DFT results

## Al1 Ir1 Mg1 Ti1 [F4̄3m]
r²SCAN results
mean on-site interatomic force constant (IFC) for Mg: 138 N/m
mean on-site interatomic force constant (IFC) for Ti: 206 N/m
mean on-site interatomic force constant (IFC) for Ir: 168 N/m
mean on-site interatomic force constant (IFC) for Al: 147 N/m

## Mn1 S3 Ti1 Tl1 [Cmcm]
r²SCAN results
Fermi-level density of states: 0.28 per eV per atom

## N8 Sc5 Y3 [P4mm]
HSE results
calculated smallest direct gap: 0.993 eV

## F6 H2 Rh1 [C2/c]
r2SCAN+rVV10 results
magnetic moment per atom: 0.11 μB per atom

## Mn1 Pd2 V1 [P4/mmm]
r²SCAN results
density: 9.12 g/cm³

## CrB4 [Immm], +0.8% uniaxial strain along [100]
MACE-MPA-0 (machine-learned potential) results
lowest zone-centre optic mode frequency (negative when imaginary): 366.6 cm⁻¹

## C3 Si2 Ti1 [P3m1], under biaxial strain of +1% in the (101̄0) plane, other dimensions fixed
r²SCAN results
strain energy: 3.416 meV atom⁻¹
direction-averaged in-plane stress σ_ip (positive for tension): 4.914 GPa

## Bi2 Li3 Pr1 [P3̄m1]
r²SCAN results
bulk modulus B_0: 40 GPa